Computed values

1. Mg3ZnO4 [Pm-3m]: r2SCAN+rVV10 unit cell volume 74.56 Å³, number of formula units Z 1
2. La3FeAl3Si2 [P-62m]: PET-OMat-S (machine-learned potential) cell volume 192.6 Å³, number of atoms in the cell 9